rhombohedral Ba₂AuAl intermetallic in R3m, no. 160 was studied in r2SCAN+rVV10, where its reflectance (450 nm) equals 50 %, its reflectance (550 nm) equals 56 %, its reflectance (633 nm) equals 62 % and its reflectance (650 nm) equals 62 %.
Within DFT-r2SCAN, Sr2Pd4CuP3 in P-4m2 is found to have a reflectance (450 nm) of 44 %, a reflectance (550 nm) of 51 %, a reflectance (633 nm) of 47 % and a reflectance (650 nm) of 47 %.
Ba2C in P4/mmm was studied in DFT-r2SCAN, where its reflectance (450 nm) equals 31 %, its reflectance (550 nm) equals 34 %, its reflectance (633 nm) equals 44 % and its reflectance (650 nm) equals 45 %.
Within DFT-r2SCAN, tetragonal lanthanum palladium arsenide (LaPd₄As₂) in P4₂/mnm, no. 136 is found to have a reflectance (450 nm) of 47 %, a reflectance (550 nm) of 50 %, a reflectance (633 nm) of 55 % and a reflectance (650 nm) of 56 %.
orthorhombic strontium bismuth oxide (Sr₂BiO₄) in Pbam, no. 55 was studied in DFT-r2SCAN, where its reflectance (450 nm) equals 18 %, its reflectance (550 nm) equals 17 %, its reflectance (633 nm) equals 14 % and its reflectance (650 nm) equals 13 %.
Ba2CaPtO6 in Fm-3m was studied in DFT-r2SCAN, where its reflectance (450 nm) equals 7 %, its reflectance (550 nm) equals 7 %, its reflectance (633 nm) equals 16 % and its reflectance (650 nm) equals 20 %.
Within r2SCAN+rVV10, trigonal NiPtBi intermetallic in P3̄m1, no. 164 is found to have a reflectance (450 nm) of 59 %, a reflectance (550 nm) of 60 %, a reflectance (633 nm) of 60 % and a reflectance (650 nm) of 60 %.
Within DFT-r2SCAN, tetragonal FeRh₅Zn₄ intermetallic in P4/mmm, no. 123 is found to have a reflectance (450 nm) of 55 %, a reflectance (550 nm) of 52 %, a reflectance (633 nm) of 53 % and a reflectance (650 nm) of 53 %.
cubic zirconium titanium nitride (Zr₃TiN) in Pm3̄m, no. 221 was studied in DFT-r2SCAN, where its reflectance (450 nm) equals 46 %, its reflectance (550 nm) equals 50 %, its reflectance (633 nm) equals 51 % and its reflectance (650 nm) equals 52 %.
Within DFT-r2SCAN, orthorhombic yttrium rhodium antimonide (YRhSb) in Pnma, no. 62 is found to have a reflectance (450 nm) of 41 %, a reflectance (550 nm) of 40 %, a reflectance (633 nm) of 41 % and a reflectance (650 nm) of 41 %.
tetragonal Sr₂AgGa₇ intermetallic in P4̄m2, no. 115 was studied in DFT-r2SCAN, where its reflectance (450 nm) equals 57 %, its reflectance (550 nm) equals 60 %, its reflectance (633 nm) equals 57 % and its reflectance (650 nm) equals 57 %.
orthorhombic Mg₄NiIn intermetallic in Immm, no. 71 was studied in DFT-r2SCAN, where its reflectance (450 nm) equals 74 %, its reflectance (550 nm) equals 73 %, its reflectance (633 nm) equals 74 % and its reflectance (650 nm) equals 74 %.
tetragonal Mg₃Rh₂ intermetallic in P4/mbm, no. 127 was studied in DFT-r2SCAN, where its reflectance (450 nm) equals 46 %, its reflectance (550 nm) equals 50 %, its reflectance (633 nm) equals 57 % and its reflectance (650 nm) equals 57 %.
Within DFT-r2SCAN, HfZrCu in Cmcm is found to have a reflectance (450 nm) of 62 %, a reflectance (550 nm) of 53 %, a reflectance (633 nm) of 54 % and a reflectance (650 nm) of 55 %.
Within DFT-r2SCAN, C15 ZrZn₂ is found to have a reflectance (450 nm) of 42 %, a reflectance (550 nm) of 51 %, a reflectance (633 nm) of 59 % and a reflectance (650 nm) of 59 %.
Within DFT-r2SCAN, hexagonal yttrium nickel germanide (Y₂Ni₃Ge) in P6₃/mmc, no. 194 is found to have a reflectance (450 nm) of 53 %, a reflectance (550 nm) of 53 %, a reflectance (633 nm) of 55 % and a reflectance (650 nm) of 55 %.